Compound  Symmetry  System  Theory  Result
Zr5Ge3N  P6_3/mcm, no. 193  -  r2SCAN  relative increase in electrical resistivity with temperature at 300 K 0.37 % per K; 77 K resistivity 9.7 μΩ·cm; lowest 8 nm nanowire resistivity among the three axes at 300 K 49 μΩ·cm; 300 K current-weighted mean free path of conduction electrons 4.4 nm; τ_Drude (300 K) 11 fs; electronic thermal conductivity κe at 300 K estimated using the Wiedemann-Franz law 11 W/m-K
platinum thallium arsenide Pt5TlAs  P4/mmm, no. 123  -  r2SCAN  interband contribution to ε2 at 3 eV 14; interband contribution to ε2 at 5 eV 7.2
SnO5Se  C2/c, no. 15  -  r²SCAN+rVV10  E_form -1.1 eV per atom
strontium zirconium oxide SrZrO3  Cmcm, no. 63  pressure: 5 GPa  r2SCAN  computed Eg 4.2 eV